First-principles data

YSc$_2$Cu in Cmcm was studied in r²SCAN, where its copper electric field gradient (V$_{zz}$) equals -4.48 ×10²¹ V/m², its asymmetry parameter η of the Cu EFG tensor equals 0.04, its Cu quadrupolar coupling constant C$_Q$ (absolute value) equals 23.8 MHz and its max. NQR freq. (Cu) equals 11.9 MHz. Within PBEsol, Nd$_2$BiO$_2$ in I4/mmm is found to have a mean atomic volume of 21.0 Å³/atom. KGaPH in P3m1 (at 300 K) was studied in r²SCAN, where its median free path of the heat carriers equals 15 nm, its median group velocity of heat-carrying phonons equals 2.6 km/s and its median phonon lifetime (heat-carrying modes) equals 5.4 ps. the (011) Ag(AsF$_6$)F surface in Pnma (top layer F, then F, from the bulk band edges) was studied in HSE06, where its conduction band minimum below the vacuum level equals 8.08 eV. B$_3$AsO$_6$ in C2 was studied in r²SCAN, where its compression modulus equals 58 GPa. Within r²SCAN, Fe$_3$AlC in R-3m is found to have a rigidity modulus of 82 GPa. Within r2SCAN with HSE06 band edges, Al on Mg's site in YAgMgF6 in P42nm (in the growth that favours it most) (remark: further charges may be stable) is found to have a formation energy (E$_F$ = E$_g$/2) of 1.84 eV. Sc$_6$SbS$_5$ in C2/m was studied in r²SCAN, where its ρ × λ (worst axis) equals 22.5 ×10⁻¹⁶ Ω m². Within r2SCAN+rVV10, C$_{12}$H$_{20}$N$_{14}$Ni in P-1 is found to have an elastic modulus c$_{24}$ of 10.7 GPa, an elastic modulus c$_{25}$ of -4.6 GPa, an elastic modulus c$_{26}$ of -3.3 GPa, an elastic modulus c$_{34}$ of 2.6 GPa, an elastic modulus c$_{35}$ of 3.8 GPa and an elastic modulus c$_{36}$ of 0.5 GPa. Within HSEsol+SOC, ScHfSb in P4/nmm is found to have a density of states within about 0.2 eV of the Fermi energy of 0.620 states/eV per atom. Within r2SCAN+SOC, Cr$_2$RuRh in Cm is found to have an orbital magnetic moment of ruthenium with spins along the b axis of 0.001 μB and an orbital magnetic moment of rhodium with spins along the b axis of 0.002 μB. Within r²SCAN, MgMn4S6 in P-1 is found to have a first-neighbor distance r(Mn–S) of 2.40 Å and a first-neighbor distance r(Mg–S) of 2.49 Å. Within r2SCAN+D3(BJ), the (010) Sc$_3$Cu surface in Immm (4.8 Å thick) is found to have a surface energy γ of 1.43 J/m^2. Within r2SCAN+rVV10, the (10-10) AgSb$_2$Se$_6$ surface in P-31m (remark: perhaps lowered by a distortion) is found to have a surface energy γ of 0.36 J/m^2. Within r²SCAN, the (411) Ni$_8$Si surface in I4/mmm is found to have a surface energy γ of 2.34 J/m^2. Ac$_3$Be$_2$CrO$_8$ in P-3m1 was studied in HSE06, where its calculated E$_g$^dir equals 5.32 eV and its calculated E$_{gap}$ with SO coupling equals 5.20 eV. Within r2SCAN+rVV10, C$_4$HCl$_2$NO$_2$ in P2$_1$/c is found to have a calculated band gap of 2.36 eV. Within r²SCAN, La2Cu4SnGe3 in P-4m2 is found to have a rigidity modulus of 44.8 GPa, an elastic modulus (E) of 116 GPa, a Poisson ratio (ν) of 0.30, a D$_{calc}$ of 7.63 g/cm³, a bulk modulus of 96.3 GPa and an A^U of 0.15. the (11-21) AgCu$_2$Sc$_3$Se$_6$ surface in P31m was studied in r²SCAN, where its surface energy γ equals 0.42 J/m^2. As measured, MnPd (CuAuI type, P4/mmm) has an ordered moment of 4.4 μB (for Mn, 298 K, neutron diffraction). L10 MnPd in P4/mmm was studied in r²SCAN, where its largest atom-resolved magnetic moment equals 4.12 μB, its saturation magnetic polarisation J$_s$ equals 0.00 T, its absolute DOS spin polarization at E$_F$ equals 0.00 % and its min(E$_{non}$-FM) − E$_{FM}$ equals -162 meV per magnetic atom. a Zr$_3$Si(100)/Pd(100) stack was studied in r2SCAN+rVV10, where its ideal work of separation equals 4.93 J/m^2, its shortest distance across the interface equals 2.36 Å and its contact potential difference (CPD) equals -1.44 eV. Ag$_3$TaSe$_2$S$_2$ in Cmm2 was studied in r2SCAN+rVV10, where its single-axis rms displacement u$_{rms}$ (Ag, 298 K) equals 0.191 Å, its single-axis rms displacement u$_{rms}$ (Ta, 298 K) equals 0.112 Å, its single-axis rms displacement u$_{rms}$ (Se, 298 K) equals 0.152 Å and its single-axis rms displacement u$_{rms}$ (S, 298 K) equals 0.148 Å. CuFeCr4Se8 in F-43m was studied in r²SCAN, where its T$_{Curie}$ equals 288 K, its mean-field ordering temperature equals 424 K, its spin-wave bandwidth equals 109 meV, its spin-wave stiffness equals 275 meV Å² and its exchange stiffness equals 2.7 pJ/m. Within r²SCAN, Ac$_3$Ga$_6$O$_{14}$ in P321 is found to have an avg. Bader charge (Ga) of 1.93 e, an avg. Bader charge (Ac) of 2.36 e and an avg. Bader charge (O) of -1.33 e. Within r²SCAN, NH$_4$At in Imm2 is found to have a ΔE$_f$ of -0.49 eV/atom. Within DD-RSH-CAM, substitutional vanadium on the copper site in La$_3$CuSiS$_7$ in P6$_3$ (remark: further charges may be stable) is found to have a (2+/1+) thermodynamic transition level below the conduction band edge of 1.83 eV. Na$_2$LiBO$_3$ in C2 was studied in HSE06, where its calculated band gap equals 5.44 eV. V3AlB4 in Pmmm was studied in r²SCAN, where its reflectance trough wavelength equals 690 nm and its reflectivity at the dip equals 48 %. Cs$_2$Rb$_3$Na$_2$Ag$_8$V$_5$O$_{20}$ in C2 was studied in r2SCAN+rVV10, where its calculated band gap equals 2.00 eV. Copper on the aluminum site ($\mathrm{Cu_{Al}}$) in CuAl$_3$P$_2$Se$_2$ in P-4m2 (1d site at (0, 0, 0.5), at the chemical potential limit giving the lowest defect formation energy) was studied in r2SCAN with HSE06 band edges (remark: further charges may be stable), where its formation energy (E$_F$ = E$_g$/2) equals 0.83 eV. amorphous SiO2/largely crystalline HfO2 with an oxide layer of 75% Mg and 25% B was studied in r²SCAN (remark: a learned potential made the glass), where its threshold voltage shift equals -0.248 V, its thickness increase equals 1.652 Å and its excess energy per cation over the crystalline oxide equals 0.079 eV. Substitutional germanium on the arsenic site ($\mathrm{Ge_{As}}$) in SrAs in P-62m (Wyck. 4h, x/a = 1/3, y/b = 2/3, z/c = 0.21, growth limit with the lowest defect E$_f$) was studied in r2SCAN+rVV10 with HSE06 band edges, where its ΔE$_f$(q = +1) with the Fermi energy at the VBM equals 1.23 eV and its ΔE$_f$(q = -1) with the Fermi energy at the VBM equals 2.15 eV.